Calculated properties

formula; space group; functional; result
MgCd3Cu6Ga2; P3m1; DFT-PBEsol; "unit cell volume 173.7 Å³; number of atoms in the cell 12"
CeRhSb; Pnma; DFT (r2SCAN); "unit cell volume (Z = 4) 270.7 Å³; volume per atom 22.56 Å³"
TiVAs; P-62m; MACE-MPA-0 (machine-learned potential); "unit cell volume 131.8 Å³; number of atoms in the cell 9; volume per atom 14.65 Å³"
CsCl-type ErAu; -; HSEsol; "unit cell volume 43.42 Å³; number of formula units Z 1; volume per atom 21.71 Å³"